At the r²SCAN with HSE06 band edges level, nitrogen replacing oxygen in tetragonal Sc2WO6 [P4_2/mnm] (on the 8j site with fractional coordinates 0.31, 0.31, 0.35) shows a PL band width W(300 K) for electron capture by the 0 state of 0.74 eV.
According to r²SCAN with HSE06 band edges, germanium replacing boron in tetragonal PdB2O4 [I-42d] (8d site (1.0, 0.25, 0.12)) (remark: further charges may be stable) has an emission FWHM at room temperature for hole capture in charge state 0 of 0.54 eV.
At the r²SCAN+rVV10 with HSE06 band edges level, an antimony monovacancy in hexagonal Ba3Sr3Sb2N2 [P6_3/mmc] (2a site at (0, 0, 0)) (remark: further charges may be stable) shows a PL band width W(300 K) for electron capture by the +2 state of 0.27 eV.
According to r²SCAN with HSE06 band edges, fluorine replacing oxygen in tetragonal KNaNdTaO5 [P4/nmm] (on the 8j site with fractional coordinates 0.02, 0.02, 0.67) (remark: further charges may be stable) has an emission FWHM at room temperature for hole capture in charge state 0 of 0.78 eV.